Simulation summary

When CaIrAl6 in P4/mmm is calculated with r²SCAN, the partial DOS of Ca 3d states at E_F per eV and Ca atom is 0.26, the partial DOS of Ir 5d states at E_F per eV and Ir atom is 0.27 and the partial DOS of Al 3p states at E_F per eV and Al atom is 0.29.
When In4Pt3La2 in No. 62 is calculated with r²SCAN, the partial DOS of La 5d states at E_F per eV and La atom is 0.55, the partial DOS of La 4f states at E_F per eV and La atom is 0.083, the partial DOS of Pt 5d states at E_F per eV and Pt atom is 0.19, the partial DOS of In 5s states at E_F per eV and In atom is 0.046 and the partial DOS of In 5p states at E_F per eV and In atom is 0.39.
We ran r²SCAN on CuNi2Ta in No. 59 and found that its partial DOS of Ta 5d states at E_F per eV and Ta atom is 0.78, its partial DOS of Ni 3d states at E_F per eV and Ni atom is 0.40 and its partial DOS of Cu 3d states at E_F per eV and Cu atom is 0.12.
When AgCu3La2 in No. 69 is calculated with r²SCAN, the partial DOS of La 5d states at E_F per eV and La atom is 0.98, the partial DOS of La 4f states at E_F per eV and La atom is 0.12, the partial DOS of Cu 3d states at E_F per eV and Cu atom is 0.063 and the partial DOS of Ag 4d states at E_F per eV and Ag atom is 0.037.
We ran r²SCAN on PtTiHf2N in No. 123 and found that its partial DOS of Hf 5d states at E_F per eV and Hf atom is 0.37, its partial DOS of Ti 3d states at E_F per eV and Ti atom is 1.05, its partial DOS of Pt 5d states at E_F per eV and Pt atom is 0.19 and its partial DOS of N 2p states at E_F per eV and N atom is 0.033.
When Al6Ga3Co2Ba in No. 191 is calculated with r²SCAN, the partial DOS of Ba 5d states at E_F per eV and Ba atom is 0.16, the partial DOS of Co 3d states at E_F per eV and Co atom is 0.21, the partial DOS of Ga 4s states at E_F per eV and Ga atom is 0.033, the partial DOS of Ga 4p states at E_F per eV and Ga atom is 0.067 and the partial DOS of Al 3p states at E_F per eV and Al atom is 0.11.
When Zn3Pd2Ni in No. 123 is calculated with r²SCAN, the partial DOS of Ni 3d states at E_F per eV and Ni atom is 0.55, the partial DOS of Pd 4d states at E_F per eV and Pd atom is 0.13 and the partial DOS of Zn 3d states at E_F per eV and Zn atom is 0.008.
We ran r²SCAN on PtTi4C2 in No. 63 and found that its partial DOS of Ti 3d states at E_F per eV and Ti atom is 0.60, its partial DOS of Pt 5d states at E_F per eV and Pt atom is 0.24 and its partial DOS of C 2p states at E_F per eV and C atom is 0.078.
When Zn4Ni15Ti in No. 123 is calculated with r²SCAN, the partial DOS of Ti 3d states at E_F per eV and Ti atom is 0.35, the partial DOS of Ni 3d states at E_F per eV and Ni atom is 0.64 and the partial DOS of Zn 3d states at E_F per eV and Zn atom is 0.020.
We ran r²SCAN on Mo2Ni6Rh in C2/m and found that its partial DOS of Mo 4d states at E_F per eV and Mo atom is 0.63, its partial DOS of Ni 3d states at E_F per eV and Ni atom is 0.48 and its partial DOS of Rh 4d states at E_F per eV and Rh atom is 0.60.
We ran r²SCAN+rVV10 on Bi2InLa in No. 123 and found that its partial DOS of La 5d states at E_F per eV and La atom is 0.45, its partial DOS of La 4f states at E_F per eV and La atom is 0.20, its partial DOS of In 5s states at E_F per eV and In atom is 0.13, its partial DOS of In 5p states at E_F per eV and In atom is 0.30, its partial DOS of Bi 6s states at E_F per eV and Bi atom is 0.028 and its partial DOS of Bi 6p states at E_F per eV and Bi atom is 0.46.
We ran r²SCAN on InRh6La12 in No. 204 and found that its partial DOS of La 5d states at E_F per eV and La atom is 0.90, its partial DOS of La 4f states at E_F per eV and La atom is 0.083, its partial DOS of Rh 4d states at E_F per eV and Rh atom is 0.33, its partial DOS of In 5s states at E_F per eV and In atom is 0.006 and its partial DOS of In 5p states at E_F per eV and In atom is 1.14.
We ran r²SCAN+rVV10 on Sc2YSb in No. 63 and found that its partial DOS of Y 4d states at E_F per eV and Y atom is 0.85, its partial DOS of Sc 3d states at E_F per eV and Sc atom is 0.58, its partial DOS of Sb 5s states at E_F per eV and Sb atom is 0.004 and its partial DOS of Sb 5p states at E_F per eV and Sb atom is 0.062.
When PtMg3 in No. 194 is calculated with r²SCAN, the partial DOS of Pt 5d states at E_F per eV and Pt atom is 0.16.
We ran r²SCAN on Al2Zn9Ca in No. 141 and found that its partial DOS of Ca 3d states at E_F per eV and Ca atom is 0.39, its partial DOS of Zn 3d states at E_F per eV and Zn atom is 0.009 and its partial DOS of Al 3p states at E_F per eV and Al atom is 0.26.
We ran r²SCAN on CoYLa2Ca in No. 123 and found that its partial DOS of Ca 3d states at E_F per eV and Ca atom is 0.59, its partial DOS of La 5d states at E_F per eV and La atom is 1.41, its partial DOS of La 4f states at E_F per eV and La atom is 0.15, its partial DOS of Y 4d states at E_F per eV and Y atom is 1.31 and its partial DOS of Co 3d states at E_F per eV and Co atom is 0.37.